{"compound": "tetragonal Ru2CoSb", "space_group": "No. 123", "method": "r2SCAN", "remark": "not the ground state", "magnetic moment [μB per formula unit]": 3.22}
{"compound": "tetragonal CrSrSi4O10", "space_group": "No. 130", "method": "r2SCAN", "remark": "other calculations of this phase find no net moment", "magnetic moment [μB per formula unit]": 4.0}
{"compound": "wurtzite MgSe", "space_group": "P63mc", "method": "r2SCAN+rVV10", "magnetic moment per formula unit [μB]": 0.00}
{"compound": "tetragonal CoYSi", "space_group": "No. 129", "method": "mBEEF", "total magnetic moment [μB per formula unit]": 0.03}
{"compound": "hexagonal MoW3Se8", "space_group": "No. 187", "method": "r2SCAN+D4", "magnetic moment [μB/formula unit]": 0.00}
{"compound": "La16AgBiIn14O48", "space_group": "P-1", "method": "r2SCANh", "magnetic moment [μB/formula unit]": 0.00}
{"compound": "rhombohedral In4HgAs4Se", "space_group": "No. 160", "method": "r2SCAN", "total magnetic moment [μB/formula unit]": 0.00}
{"compound": "monoclinic ZnAg2SiTe3S", "space_group": "No. 8", "method": "r2SCANh", "total spin moment per formula unit [μB]": 0.00}
{"compound": "Ti2NbSi2", "space_group": "P4/mbm", "method": "PBEsol", "magnetic moment [μB per formula unit]": 0.00}
{"compound": "tetragonal Au2Zr", "space_group": "No. 139", "method": "PBEsol", "magnetic moment [μB/formula unit]": 0.00}
{"compound": "LiCrVTe3", "space_group": "R-3", "method": "r2SCAN+rVV10", "net moment [μB/formula unit]": 6.0}
{"compound": "AlV2O4", "space_group": "R3m", "method": "r2SCAN", "net magnetic moment [μB/formula unit]": 2.00}
{"compound": "magnetoplumbite-type calcium hexaaluminate", "method": "r2SCAN", "total spin moment per formula unit [μB]": 0.00}
{"compound": "tetragonal Ni2RhSc", "space_group": "No. 123", "method": "PBEsol", "total spin moment [μB/formula unit]": 0.68}
{"compound": "HgCd4S5", "space_group": "R3m", "method": "HSE06+D3", "magnetic moment [μB/formula unit]": 0.00}
{"compound": "K3Ca2BiO6", "space_group": "C2/m", "method": "r2SCAN", "net moment per formula unit [μB]": 0.00}
{"compound": "trigonal Ti2PbO6", "space_group": "No. 162", "method": "r2SCAN", "magnetic moment [μB per formula unit]": 0.00}
{"compound": "KNaLiNiO2", "space_group": "I-4m2", "method": "LDA+U", "remark": "another spin order may be lower", "net magnetic moment [μB/formula unit]": 1.00}
{"compound": "Mg2MnVO6", "space_group": "P4/mmm", "method": "PBEsol", "remark": "another spin order may be lower", "magnetic moment per formula unit [μB]": 2.68}
{"compound": "Ag20Bi3RhF32", "space_group": "I-42m", "method": "r2SCAN", "remark": "the magnetic order is undecided", "magnetic moment [μB/formula unit]": 4.00}
{"compound": "FeB-type hafnium monosilicide", "space_group": "No. 62", "method": "PBEsol", "total magnetic moment [μB per formula unit]": 0.00}
{"compound": "hexagonal LaLi", "space_group": "No. 187", "method": "PBE", "magnetic moment per formula unit [μB]": 0.00}
{"compound": "orthorhombic dicalcium ferrite", "space_group": "No. 46", "method": "PBEsol", "total magnetic moment [μB/formula unit]": 0.00}
{"compound": "orthorhombic BiSn2Ga2Na3", "space_group": "No. 63", "method": "r2SCAN+rVV10", "net moment per formula unit [μB]": 0.00}
{"compound": "orthorhombic TiCoTlF7", "space_group": "No. 63", "method": "r2SCAN", "remark": "another spin order may be lower", "net magnetic moment [μB/formula unit]": 3.0}
{"compound": "orthorhombic Mn2YPN", "space_group": "No. 63", "method": "PBEsol", "remark": "doubtful: it relaxed to a cell whose proportions differ from the given one's by over 8%; other calculations of this phase find no net moment", "magnetic moment per formula unit [μB]": 1.07}
{"compound": "CrThS3", "space_group": "Pnma", "method": "r2SCAN+rVV10", "total moment μ_tot [μB per formula unit]": 0.00}
{"compound": "orthorhombic Al2Fe3Si4", "space_group": "No. 63", "method": "rVV10", "total moment μ_tot [μB per formula unit]": 0.00}
{"compound": "orthorhombic IrCeSi2", "space_group": "No. 63", "method": "r2SCAN", "total spin moment per formula unit [μB]": 0.00}
{"compound": "trigonal BiAcOF4", "space_group": "No. 156", "method": "r2SCAN", "total moment μ_tot [μB per formula unit]": 0.00}
{"compound": "hexagonal CoFe2Mn", "space_group": "No. 187", "method": "LDA", "total magnetic moment [μB per formula unit]": 0.00}
{"compound": "rhombohedral InFeF6", "space_group": "No. 148", "method": "r2SCAN", "total spin moment [μB per formula unit]": 0.00}